Calculated properties

Ag1 Cu1 In2 Se2 Te2 (C2) / HSE / cell volume: 469.5 Å³ / number of formula units Z: 2
Hf2 K1 La1 O12 Te2 (Pc) / r²SCAN / unit cell volume: 486.7 Å³ / number of formula units Z: 2
B1 F1 S1 (P2_1/m) / rVV10 / volume of the conventional unit cell: 89.60 Å³ / number of formula units Z: 2 / volume per atom: 14.93 Å³
Th2PtSnGe2 (thorium platinum tin germanide) (Imm2) / r2SCAN+rVV10 / unit cell volume (12 atoms): 282.4 Å³ / volume per atom: 23.53 Å³
BiScO3 (bismuth scandium oxide) (R-3) / r2SCAN+D3(BJ) / volume of the conventional unit cell (hexagonal axes): 407.2 Å³ / number of formula units Z: 6
TiC (titanium carbide) (P6_3/mmc) / WC / cell volume V (4 atoms): 47.45 Å³
Ge1 Te2 Y3 (P-3m1) / PET-OMAD-S (machine-learned potential) / unit-cell volume: 162.1 Å³ / number of atoms in the cell: 6
In2SbBi (I-42d) / revPBE0 / unit cell volume (Z = 4): 595.6 Å³
CsNaZn2P2 (cesium sodium zinc phosphide) (P-3m1) / r²SCAN / volume of the unit cell: 143.3 Å³ / number of atoms in the cell: 6
Al1 B2 Ga1 P4 (Amm2) / HSE / unit cell volume: 251.3 Å³ / number of formula units Z: 2
CaPbO2 (calcium lead oxide) (Pmma) / GGA-PBEsol / unit cell volume (8 atoms): 126.8 Å³ / volume per atom: 15.85 Å³
CsRb2RhF6 (cesium rubidium rhodium fluoride) (R-3) / DFT-LDA / unit cell volume (hexagonal axes, 30 atoms): 553.6 Å³